According to DFT-PBEsol, a Si atom occupying an As lattice site in trigonal HfCu₂As₂ [P3̄m1] (substitution level 1/18) has a density of states within about 0.4 eV of the Fermi level of 0.188 states/eV per atom. At the DFT-r2SCAN level, monoclinic TiNaRb₃O₄ [P2₁/c] shows an energy above hull of 0.0 meV/atom, a cohesive energy of 4.41 eV/atom and a density of 3.78 g/cm³. According to PBEsol with spin–orbit coupling, cubic Al₂Hf₆N [Fm3̄m] has an electron phonon coupling lambda of 0.70, a three lowest branches share of lambda of 18 %, a superconducting temperature of 3.8 K, a superconducting temperature anisotropic of 3.8 K, a superconducting temperature by McMillan's formula of 4.1 K and a superconducting temperature by Allen and Dynes formula of 4.3 K. At the CAM-B3LYP level, hexagonal ScRbO₂ [P6₃/mmc] (uniaxially strained by +2% along [11̄00], zero transverse strain) shows a lowest optical phonon at the zone centre (negative if imaginary) of 66.47 cm⁻¹. At the r²SCAN+rVV10 level, Li3Pb2PaSe6 [C2/m] shows a calculated least direct gap of 1.27 eV and a calculated band gap with spin-orbit coupling of 1.09 eV. At the r²SCAN+rVV10 level, rhombohedral Sb₄Te₂S [R3̄m] shows a states at the Fermi level of 0.009 per eV per atom. According to DFT-r2SCAN, MgAl11 [P6/mmm] has a nearest neighbours (Al–Al) of 2.61 Å and a nearest neighbours (Mg–Mg) of 2.85 Å. At the r²SCAN with HSE06 band edges level, an As atom occupying a Se lattice site in tetragonal copper selenophosphate (Cu₃PSe₄) [I4̄2m] (defect formation energy minimized over growth conditions) shows a formation energy with Fermi level at valence band top (charge 0) of 1.15 eV and a formation energy with Fermi level at valence band top (charge -1) of 1.37 eV. According to WC, MgZrSb [P4/nmm] has a density of states within about 0.2 eV of the Fermi level of 0.290 states/eV per atom. At the DFT-r2SCAN level, tetragonal AlGaTeO₆ [P4₂nm] shows a largest Pockels coefficient of 0.21 pm/V, a largest n3r of 1.67 pm/V and a largest n3r over the permittivity along the field of 0.18 pm/V. According to DD-RSH-CAM, a neutral Ar interstitial defect in monoclinic CuBa₂Si₂O₇ (supercell of 24 atoms) has a calculated gap between filled and empty levels of 7.053 eV, a net spin moment of the cell of 2 μB and a largest spin moment on one atom of 0.891 μB. At the DFT-r2SCAN level, tetragonal Fe₂Sr₃O₄Br₂ [I4/mmm] (at the lattice parameters of Sr₃Fe₂O₄Cl₂) shows a density of states within about 0.4 eV of the Fermi level of 0.207 states/eV per atom, a spin polarisation near the Fermi level of -64.55 %, a shear modulus (Hill average) of 51.49 GPa, a Young's modulus (Hill average) of 130.4 GPa, an elastic constant C11 of 173.8 GPa and an elastic constant C12 of 111.7 GPa. According to DFT-r2SCAN, orthorhombic Sc₂Ba₂O₅ [Pnma] (remark: without LO-TO splitting) has a highest zone-center phonon of 720 cm⁻¹. According to DFT-r2SCAN, the 57Fe Mössbauer effect in omega-Al₇Cu₂Fe has an isomer shift against α-iron (Fe) of 0.07 mm/s, a quadrupole splitting (Fe) of 0.10 mm/s, a field gradient Vzz (Fe) of 0.60 ×10²¹ V/m² and a field gradient's asymmetry (Fe) of 0.00. At the DFT-r2SCAN level, FeB-type CuLa shows a plasma energy of 2.4 eV, a root mean square Fermi speed of 0.32 ×10⁶ m/s, a states of both spins at Fermi level of 0.54 per eV per atom, an electron phonon coupling lambda of 0.46, a transport electron phonon coupling of 0.48 and a phonon energy below which half of the transport coupling lies of 8.4 meV. According to DFT-r2SCAN, Ag5Au2Al [Pbam] has a resistivity times mean free path along worst axis of 14.0 ×10⁻¹⁶ Ω m². According to DFT-r2SCAN, cubic OsCaRa₂O₆ [Fm3̄m] has a states at Fermi level with spin-orbit coupling of 0.41 per eV per atom. According to DFT-r2SCAN, the (110) surface of Zn2SnO4 [P4122] (ending in half a plane of Zn over ZnO, from the bulk band edges) has a surface ionization energy of 6.36 eV. Measurements on Zn2SnO4 (Fd-3m) find a surface ionisation energy of 7.94 eV. At the DFT-r2SCAN level, hexagonal Zn₃Rh₉Y₃Si₂ [P6̄2m] shows a plasma frequency of 2.85 eV, a rms Fermi velocity of 3.68 ×10⁵ m/s, a resistivity times mean free path of 25.3 ×10⁻¹⁶ Ω m², a lowest plasma frequency of 2.80 eV, a highest plasma frequency of 2.87 eV and a resistivity times mean free path along best axis of 22.1 ×10⁻¹⁶ Ω m². According to DFT-HSE06, a neutral Cu interstitial defect in monoclinic LaAcK₂S₄ [P2/m] (supercell of 32 atoms) has a calculated widest gap near the Fermi level of 3.225 eV and a calculated gap between filled and empty levels of 0.000 eV. At the r²SCAN+rVV10 level, P6/mmm YSi2(10-11) on Cmc21 Si2N2O(110) shows a shortest distance across of 1.78 Å and an interface dipole of -0.86 eV. At the DFT-r2SCAN level, tetragonal Bi₂Pd₄Zr₃Sb₂ [I4̄2m] shows an electrons per atom (filled shells, Zr 4d) of 2.9, a band centre from the valence band top (filled shells, Zr 4d) of -2.43 eV, an electrons per atom (filled shells, Pd 4d) of 9.2, a band centre from the valence band top (filled shells, Pd 4d) of -3.86 eV, an electrons per atom (filled shells, Bi 6s) of 1.7 and a band centre from the valence band top (filled shells, Bi 6s) of -11.19 eV. According to DFT-r2SCAN, rhombohedral ordered Ba₀.₈Ca₀.₂H₂ [R3̄m] has an energy above hull of 66 meV/atom, a cohesive energy of 2.82 eV/atom and a density of 3.40 g/cm³. According to DFT-HSE06, Sn2Mo3O8 [R3m] has a calculated band gap of 2.10 eV. At the DFT-r2SCAN level, triclinic NbTi₃AlCa₅Si₅O₂₅ [P1̄] shows an electrons per atom (filled shells, Si 3p) of 0.9, a band centre from the valence band top (filled shells, Si 3p) of -4.05 eV, an electrons per atom (filled shells, O 2p) of 5.1 and a band centre from the valence band top (filled shells, O 2p) of -2.32 eV. According to DFT-r2SCAN, the Mg–Sr exchange defect in orthorhombic PtMg₂Sr [Cmcm] (charge: 0) has an energy to exchange two nearby atoms of 1.46 eV. At the r²SCAN+rVV10 level, triclinic lead(II) hexanoate (C₁₂H₂₂O₄Pb) [P1̄] shows a shear modulus of 6.7 GPa, a Young's modulus of 17.3 GPa, a Poisson ratio of 0.29, a density of 2.19 g/cm³, a hydrostatic bulk modulus of 13.1 GPa and a universal anisotropy index of 2.0. At the r²SCAN with HSE06 band edges level, a Nb atom occupying a Hf lattice site in monoclinic Hf₃O₃N₂ [Cm] (Wyckoff position 2a (0.73, 0, 0.88)) (remark: further charges may be stable) shows a unpaired electrons (charge +1) of 0.00, a unpaired electrons (charge 0) of 1, a unpaired electrons (charge -1) of 2 and a unpaired electrons (charge -3) of 0.00. According to HSE06 with spin-orbit coupling where it matters, averaged at 300 K, over all directions, orthorhombic GaInLiAsS₂ [Imm2] has a mean hole mass in HSE06 of 0.53 mₑ. At the r²SCAN with spin–orbit coupling level, p-type carriers in triclinic titanium(IV) iodate (Ti(IO₃)₄) [P1̄] shows a Seebeck coefficient at 300 K (doping 1e+18 per cm³) of 669 μV/K, a Seebeck coefficient at 300 K (doping 1e+19 per cm³) of 471 μV/K, a Seebeck coefficient at 300 K (doping 1e+20 per cm³) of 276 μV/K and a Seebeck coefficient at 300 K (doping 1e+21 per cm³) of 101 μV/K. According to r²SCAN+rVV10, CuCd3Cl8 [C2/m] has a formation energy of -1.24 eV per atom. At the r²SCAN+rVV10 level, amorphous 46GeO₂-54TeO₂ (mol%) (remark: a learned potential made the glass) shows a density of 4.966 g/cm³, a Young's modulus of 47.841 GPa, a mean coordination of the cations of 4.125, a mean bond length of 1.864 Å and a formation energy of -1.368 eV/atom.